Q: What does PET-OMAD-S (machine-learned potential) give for Hf₂ZrSiO₈ (Cm)?
A: The volume of the unit cell (24 atoms) is 295.8 Å³.

Q: What does PET-MAD-S 1.6 (machine-learned potential) give for NaKF₂ (R-3m)?
A: The volume of the unit cell (hexagonal axes) is 183.6 Å³ and the number of atoms in the cell is 12.

Task: estimate the MACE-MPA-0 (machine-learned potential) result for CaZnO₂ (C2/m).
Answer: volume of the unit cell (24 atoms) 294.0 Å³ and volume per atom 12.25 Å³

Q: What does PBEsol give for YZr₂Rh₃ (P4/mmm)?
A: The volume of the unit cell (6 atoms) is 108.4 Å³.

Task: estimate the r2SCAN result for Na8SiO6 (P63cm).
Answer: volume of the unit cell (30 atoms) 410.1 Å³ and volume per atom 13.67 Å³

Task: estimate the PBE+U result for cubic SrHfO3 (Pm-3m).
Answer: volume of the unit cell (Z = 1) 71.22 Å³ and volume per atom 14.24 Å³

Task: estimate the r2SCAN result for NbRhPtCu (I-4m2).
Answer: volume of the unit cell 115.8 Å³ and number of atoms in the cell 8

Q: What does r2SCAN give for Cs₂PbZr₃O₈ (R3m)?
A: The volume of the unit cell (hexagonal axes) is 799.7 Å³ and the number of atoms in the cell is 42.

Q: What does PBE give for AuHg₃ (Pm-3m)?
A: The volume of the unit cell is 90.59 Å³ and the number of atoms in the cell is 4.

Q: What does r2SCAN give for Cs₂Cu₂F₉ (P4/mmm)?
A: The volume of the unit cell (Z = 1) is 263.4 Å³.

Task: estimate the PBEsol result for CuAl35As36 (P-3m1).
Answer: volume of the unit cell 1292 Å³ and number of formula units Z 1

Task: estimate the r2SCAN result for Y3Co8Sn4 (P63mc).
Answer: volume of the unit cell 512.7 Å³ and number of atoms in the cell 30

Q: What does PET-OMat-S (machine-learned potential) give for LiCa₃MgB₃N₆ (R-3m)?
A: The volume of the unit cell (hexagonal axes) is 514.7 Å³ and the number of formula units Z is 3.

Q: What does r2SCAN+rVV10 give for Ag2HgSiTe2Se2 (C2)?
A: The volume of the unit cell (Z = 2) is 441.9 Å³ and the volume per atom is 27.62 Å³.

Task: estimate the r2SCAN result for YFeOs (Pnma).
Answer: volume of the unit cell (12 atoms) 220.1 Å³

Q: What does PET-OMAD-S (machine-learned potential) give for In₂Al₃GaAs₄Sb₂ (P1)?
A: The volume of the unit cell (12 atoms) is 317.2 Å³ and the volume per atom is 26.44 Å³.